Simulation summary

Formula; Symmetry; Functional; Volume of the unit cell (8 atoms) [Å³]; Volume per atom [Å³]
ZnSnO2; I4mm; r²SCAN; 127.3; 15.92